Simulation summary

We ran r2SCAN on A15 Nb3Au(111) surface (remark: on (111), with the saddle 0.64 eV below the gas) and found that its dissociative adsorption barrier of gas-phase H2O (r2SCAN) is 0.00 eV.

We ran r2SCAN on Ni7PdSi8(-111) surface (P-1, no. 2) (remark: on (−111), with the saddle 0.04 eV below the gas) and found that its dissociative adsorption barrier of gas-phase H2O (r2SCAN) is 0.00 eV.